## LuOSe2Te [P4/nmm, No. 129]
DFT-PBEsol results
cell volume V: 212.0 Å³
number of formula units Z: 2

## Cs2Cd2AsBi [P4mm]
DFT-HSE06 results
cell volume (Z = 1): 213.1 Å³

## InAl4P4N [Imm2]
DFT-r2SCAN results
unit cell volume (20 atoms): 382.4 Å³
volume per atom: 19.12 Å³

## Cl9Pd2Rb5 [C2/m, No. 12]
r²SCAN+rVV10 results
unit cell volume (Z = 2): 922.6 Å³